- Sn2In8O15 [C2/c]: HSE06 density 7.17 g/cm³, energy above competing phases 106 meV/atom
- AlFePt2 [I4/mmm]: r2SCAN density 13.95 g/cm³, energy above competing phases 38 meV/atom, cohesive energy 5.58 eV/atom, states at Fermi level 0.31 per eV per atom
- FeCsO2 [Pbcm]: r²SCAN+U density 4.88 g/cm³
- SnCaGeO5 [P-1]: r2SCAN density 5.06 g/cm³, energy above competing phases -17 meV/atom, cohesive energy 5.23 eV/atom